Calculated properties

| crystal | symmetry | method | unscreened plasma energy of free electrons [eV] | least unscreened plasma energy over polarisations [eV] | lowest plasmon [eV] | sunlight absorbed by an opaque piece [%] | daylight through a 10 nm film [%] | width of hyperbolic range [eV] |
|---|---|---|---|---|---|---|---|---|
| Sr$_{2}$PtSi$_{3}$ | P6/mmm | r²SCAN | 3.14 | 2.54 | 13.52 | 56 | 42 | 0.00 |